Calculated properties

DFT-HSE06 gives MnO (Cm, No. 8) (at p = 8 GPa) a net magnetic moment μ of 0.00 μB/atom.